Formula & Space group & Method & Remark & Result \\
\hline
Mn$_3$OsO$_6$ & No. 1 & r2SCAN+U & - & total spin moment per formula unit 3.0 μB \\
Li$_3$ZnNCl$_2$ & No. 160 & r2SCAN+D4 & - & magnetic moment per formula unit 0.00 μB \\
NiMo3Se8 & R-3 & v2-sregTM & doubtful; another spin order may be lower & magnetic moment 4.02 μB per formula unit \\
SrTiO$_3$ & No. 167 & HSE06 & - & net magnetic moment 0.00 μB per formula unit \\
MnSbSe2Br & Pnma & r2SCAN+rVV10 & not the ground state & net magnetic moment 5.0 μB/formula unit \\
Ba$_4$O$_3$ & No. 166 & r2SCAN & - & net magnetic moment 0.00 μB per formula unit \\
Ba$_3$AlO$_5$ & No. 140 & r2SCAN & - & net moment 1.00 μB/formula unit \\
BOF & No. 4 & r2SCAN+rVV10 & - & magnetic moment 0.00 μB/formula unit \\